According to hybrid DFT (HSE06), O on C's site next to Sc on Si's site in 4H-SiC (P63mc) has an association energy (energy released on pairing) for (O$_{C}$-Sc$_{Si}$)$^{+}$ formed from O$_{C}^{2+}$ + Sc$_{Si}^{-}$ of 2.51 eV, an association energy (energy released on pairing) for (O$_{C}$-Sc$_{Si}$)$^{0}$ formed from O$_{C}^{+}$ + Sc$_{Si}^{-}$ of 2.13 eV and an association energy (energy released on pairing) for (O$_{C}$-Sc$_{Si}$)$^{-}$ formed from O$_{C}^{0}$ + Sc$_{Si}^{-}$ of 1.84 eV. At the hybrid DFT (HSE06) level, substitutional Ga on the Al site paired with substitutional N on the O site in alpha-Al$_2$O$_3$ (R-3c, #167) (remark: Ga_Al–N_O(+4) may not be converged; N_O(+4) may not be converged) shows an association energy (energy released on pairing) for Fermi energy at the valence band edge of 0.13 eV. According to DFT (r2SCAN), substitutional Ge on the La site paired with substitutional N on the O site in A-La$_2$O$_3$ (remark: Ge_La–N_O(+5) may not be converged; N_O(+4) may not be converged) has an association energy (energy released on pairing) for (Ge$_{La}$-N$_{O}$)$^{5+}$ formed from Ge$_{La}^{+}$ + N$_{O}^{4+}$ of 0.52 eV. At the hybrid DFT (HSE06) level, Mg on B's site next to N on B's site in h-BN (P63/mmc) shows an association energy (energy released on pairing) for Fermi energy at mid-gap of 1.24 eV and an association energy (energy released on pairing) for neutral defects of 2.17 eV. According to hybrid DFT (HSE06), substitutional Ba on the Hf site paired with an O monovacancy in monoclinic HfO$_2$ (remark: the host may rearrange around Ba_Hf–v_O(+2); a lower state of Ba_Hf–v_O(+2) may be missing; the host may rearrange around Ba_Hf(0)) has an association energy (energy released on pairing) for (Ba$_{Hf}$-V$_{O}$)$^{2+}$ formed from Ba$_{Hf}^{0}$ + V$_{O}^{2+}$ of 1.68 eV. At the DFT (r2SCAN) level, C on N's site next to a vacancy of N in Si2N2O (Cmc21) (remark: C_N–v_N(+1) can rearrange into a lower defect; C_N–v_N can rearrange into a lower defect; v_N can rearrange into a lower defect) shows an association energy (energy released on pairing) for (C$_{N}$-V$_{N}$)$^{+}$ formed from C$_{N}^{0}$ + V$_{N}^{+}$ of 0.23 eV. At the DFT (r2SCAN) level, substitutional Cu on the Ga site paired with substitutional Mg on the Ga site in zinc-blende GaAs shows an association energy (energy released on pairing) for (Cu$_{Ga}$-Mg$_{Ga}$)$^{-}$ formed from Cu$_{Ga}^{0}$ + Mg$_{Ga}^{-}$ of -0.03 eV, an association energy (energy released on pairing) for (Cu$_{Ga}$-Mg$_{Ga}$)$^{2-}$ formed from Cu$_{Ga}^{-}$ + Mg$_{Ga}^{-}$ of -0.18 eV and an association energy (energy released on pairing) for (Cu$_{Ga}$-Mg$_{Ga}$)$^{3-}$ formed from Cu$_{Ga}^{2-}$ + Mg$_{Ga}^{-}$ of -0.57 eV. At the hybrid DFT (HSE06) level, W on In's site next to a vacancy of Ga in InGaZnO4 (P2/m) (an ordered alloy) (remark: W_In–v_Ga can rearrange into a lower defect; W_In(+3) may not be converged; the host may rearrange around v_Ga(0); v_Ga can rearrange into a lower defect) shows an association energy (energy released on pairing) for Fermi energy at the valence band edge of -0.25 eV. According to hybrid DFT (HSE06), substitutional B on the Be site paired with an interstitial H atom in bromellite (BeO) has an association energy (energy released on pairing) for Fermi energy at the valence band edge of -0.68 eV, an association energy (energy released on pairing) for Fermi energy at mid-gap of -0.12 eV and an association energy (energy released on pairing) for neutral defects of 4.64 eV. At the hybrid DFT (HSE06) level, substitutional Mg on the Si site paired with an interstitial Cu atom in alpha-quartz SiO$_2$ (remark: the host may rearrange around Mg_Si–Cu_i(-3); Mg_Si–Cu_i(-3) may not be converged; Mg_Si–Cu_i can rearrange into a lower defect; the host may rearrange around Cu_i(-1)) shows an association energy (energy released on pairing) for (Mg$_{Si}$-Cu$_{i}$)$^{3-}$ formed from Mg$_{Si}^{2-}$ + Cu$_{i}^{-}$ of -0.42 eV. According to hybrid DFT (HSE06), substitutional N on the O site paired with an interstitial F atom in baddeleyite (ZrO$_2$) (remark: N_O–F_i(0) can rearrange into a lower defect; N_O–F_i can rearrange into a lower defect; F_i can rearrange into a lower defect) has an association energy (energy released on pairing) for (N$_{O}$-F$_{i}$)$^{0}$ formed from N$_{O}^{+}$ + F$_{i}^{-}$ of 1.32 eV. According to DFT (r2SCAN), a substitutional Ga atom paired with an interstitial Ni atom in c-Si has an association energy (energy released on pairing) for (Ga$_{Si}$-Ni$_{i}$)$^{-}$ formed from Ga$_{Si}^{-}$ + Ni$_{i}^{0}$ of 0.06 eV. At the hybrid DFT (HSE06) level, substitutional Ta on the Sn site paired with substitutional Zn on the Sn site in rutile SnO$_2$ shows an association energy (energy released on pairing) for (Ta$_{Sn}$-Zn$_{Sn}$)$^{+}$ formed from Ta$_{Sn}^{+}$ + Zn$_{Sn}^{0}$ of 0.50 eV, an association energy (energy released on pairing) for (Ta$_{Sn}$-Zn$_{Sn}$)$^{0}$ formed from Ta$_{Sn}^{+}$ + Zn$_{Sn}^{-}$ of 1.05 eV and an association energy (energy released on pairing) for (Ta$_{Sn}$-Zn$_{Sn}$)$^{-}$ formed from Ta$_{Sn}^{+}$ + Zn$_{Sn}^{2-}$ of 1.39 eV. According to hybrid DFT (HSE06), substitutional Mg on the Ga site paired with substitutional O on the P site in zinc-blende GaP has an association energy (energy released on pairing) for (Mg$_{Ga}$-O$_{P}$)$^{0}$ formed from Mg$_{Ga}^{-}$ + O$_{P}^{+}$ of 1.39 eV, an association energy (energy released on pairing) for (Mg$_{Ga}$-O$_{P}$)$^{-}$ formed from Mg$_{Ga}^{-}$ + O$_{P}^{0}$ of 1.10 eV and an association energy (energy released on pairing) for (Mg$_{Ga}$-O$_{P}$)$^{2-}$ formed from Mg$_{Ga}^{-}$ + O$_{P}^{-}$ of 0.73 eV. At the hybrid DFT (HSE06) level, a Ti monovacancy paired with an interstitial H atom in anatase TiO$_2$ (I4$_1$/amd, #141) (remark: the host may rearrange around v_Ti(0)) shows an association energy (energy released on pairing) for Fermi energy at mid-gap of 1.03 eV. At the DFT (r2SCAN) level, substitutional S on the N site paired with substitutional Zn on the Ga site in wurtzite GaN shows an association energy (energy released on pairing) for (S$_{N}$-Zn$_{Ga}$)$^{0}$ formed from S$_{N}^{+}$ + Zn$_{Ga}^{-}$ of 0.84 eV.